DFT results

compound	space group	method	result
TiRhCo2	P4/mmm	SevenNet-l3i5 (machine-learned potential)	unit cell volume 51.44 Å³; number of formula units Z 1
BaCuTeF	P4/nmm	r2SCAN	unit cell volume (Z = 2) 184.1 Å³